Compound & Space group & Theory & m$_{e}$* [m_e] \\
\hline
Na2SrPuS4 & P2/m & r2SCAN meta-GGA & 3.60 \\
Pb$_{2}$BaCs$_{2}$Se$_{4}$ & C2/m & r2SCAN+rVV10 & 0.38 \\
C8H20I4N2O2Pb & C2/c & r2SCAN+rVV10 & 0.43 \\
Ruddlesden–Popper Ti$_{3}$Sr$_{4}$O$_{10}$ & - & r2SCAN meta-GGA & 0.68 \\
WLi$_{4}$O$_{5}$ & P-1 & r2SCAN meta-GGA & 3.40 \\